Computed values

* rock-salt MgSe: PBEsol+D3 volume of the conventional unit cell (Z = 4) 158.7 Å³
* CsK$_5$P$_2$ (cesium potassium phosphide) [#156]: HSE06 volume of the conventional unit cell 298.0 Å³, number of formula units Z 1
* Zn$_5$S$_3$SeTe [#160]: PET-OMat-S (machine-learned potential) volume of the conventional unit cell (hexagonal axes, 30 atoms) 679.3 Å³
* Sc-Ni-Bi compound Sc$_2$NiBi [#38]: PET-OMat-S (machine-learned potential) volume of the conventional unit cell 170.9 Å³, number of atoms in the cell 8
* CsCuSc$_2$Se$_4$ (cesium copper scandium selenide) [#63]: r²SCAN+rVV10 volume of the conventional unit cell 781.8 Å³, number of formula units Z 4, volume per atom 24.43 Å³
* CuS$_2$ (copper sulfide) [#58]: r²SCAN volume of the conventional unit cell 98.22 Å³, number of atoms in the cell 6
* ZrZnSb$_2$ (zirconium zinc antimonide) [#59]: r²SCAN volume of the conventional unit cell 179.2 Å³, number of formula units Z 2
* ZrMnAs (zirconium manganese arsenide) [#189]: r²SCAN volume of the conventional unit cell 150.5 Å³, number of formula units Z 3
* Fe$_2$F$_5$ (iron fluoride) [#15]: r²SCAN+U volume of the conventional unit cell (Z = 4) 370.2 Å³
* Sr$_2$TaVO$_6$ (strontium tantalum vanadium oxide) [#14]: r²SCAN+U volume of the conventional unit cell 249.2 Å³, number of formula units Z 2
* Cd$_5$S$_4$Se [#8]: PBEsol volume of the conventional unit cell 509.0 Å³, number of formula units Z 2, volume per atom 25.45 Å³
* 3C-SiC [F-43m]: PET-MAD-S 1.6+D3(BJ) (machine-learned potential) volume of the conventional unit cell 81.89 Å³, number of formula units Z 4
* Hf$_2$ZrTiN$_4$ (hafnium zirconium titanium nitride) [#47]: r²SCAN volume of the conventional unit cell 89.93 Å³, number of formula units Z 1
* Sc-Nb-Zn compound Sc$_2$NbZn [#123]: PBEsol volume of the conventional unit cell (4 atoms) 75.39 Å³
* NaSi$_2$N$_3$ [#36]: PBEsol volume of the conventional unit cell 255.0 Å³, number of atoms in the cell 24
* GaIn$_2$SeS$_3$ [#156]: rev-vdW-DF2 volume of the conventional unit cell 176.2 Å³, number of formula units Z 1
* Ti$_6$CrSb$_2$ (titanium chromium antimonide) [#38]: PET-OMAD-S (machine-learned potential) volume of the conventional unit cell (Z = 2) 307.3 Å³
* Al$_2$PdIr$_3$RhZr$_2$KSbAs [#156]: r²SCAN volume of the conventional unit cell (12 atoms) 230.4 Å³, volume per atom 19.20 Å³
* TaSiC$_2$ [#160]: PBEsol volume of the conventional unit cell (hexagonal axes) 146.1 Å³, number of formula units Z 3
* Ti-Mo-Co compound Ti$_2$Mo$_5$Co [#47]: r²SCAN volume of the conventional unit cell 120.5 Å³, number of formula units Z 1
* BaLaSi$_2$ (barium lanthanum silicide) [#38]: r²SCAN volume of the conventional unit cell (8 atoms) 229.9 Å³
* NiPd$_2$O$_3$ (nickel palladium oxide) [#1]: r²SCAN+U volume of the conventional unit cell (Z = 4) 278.9 Å³
* Al$_5$P$_3$As$_2$ [#119]: LDA volume of the conventional unit cell 418.7 Å³, number of atoms in the cell 20, volume per atom 20.94 Å³
* hexagonal Na$_3$Sb: r²SCAN volume of the conventional unit cell (Z = 2) 233.8 Å³
* Na2ZnO2 [P21/c]: r²SCAN volume of the conventional unit cell 257.8 Å³, number of formula units Z 4
* Fe-Pt-Ni compound FePt$_2$Ni [#123]: RPBE volume of the conventional unit cell (Z = 1) 56.32 Å³, volume per atom 14.08 Å³
* CeEr$_2$YN$_4$ (cerium erbium yttrium nitride) [#10]: r²SCAN volume of the conventional unit cell 117.7 Å³, number of formula units Z 1
* BiCuO2 [P63/mmc]: r²SCAN volume of the conventional unit cell (Z = 2) 138.2 Å³
* LaRhP (lanthanum rhodium phosphide) [#194]: PET-OMat-S (machine-learned potential) volume of the conventional unit cell 124.3 Å³, number of formula units Z 2
* WTeO$_6$ [#148]: r²SCAN+D4 volume of the conventional unit cell (hexagonal axes, 24 atoms) 287.3 Å³
* AlYCaSiO$_6$ [#7]: r²SCAN volume of the conventional unit cell (20 atoms) 194.2 Å³, volume per atom 9.710 Å³
* WZ InP: PBEsol volume of the conventional unit cell (Z = 2) 101.6 Å³